Simulation summary

1. SSe₂Y₂ (P6̄m2, No. 187): SCAN cell volume (5 atoms) 148.1 Å³
2. CdK₃P₂Rb (R3m, No. 160): PET-OMat-S (machine-learned potential) conventional cell volume (hexagonal axes) 800.7 Å³, number of atoms in the cell 21
3. Ga₇Rh₃ (Im3̄m, No. 229): r2SCAN cell volume V (Z = 4) 661.6 Å³
4. LuMn6Se8 (Fm-3m): r2SCAN (remark: not the ground state) conventional cell volume 1852 Å³, number of formula units Z 4, volume per atom 30.86 Å³
5. Ti4SnBiN2 (P-6m2): MACE-MPA-0 (machine-learned potential) volume of the conventional unit cell 119.9 Å³, number of atoms in the cell 8, volume per atom 14.98 Å³
6. Ba2PdWO6 (Fm-3m): r2SCAN+U volume of the conventional unit cell 565.2 Å³, number of atoms in the cell 40
7. CuSbSr (P6₃/mmc, No. 194): vdW-DF-cx volume of the unit cell (6 atoms) 151.8 Å³, volume per atom 25.30 Å³
8. AgSe₂Y (P3̄m1, No. 164): HSE06 volume of the conventional unit cell (4 atoms) 96.68 Å³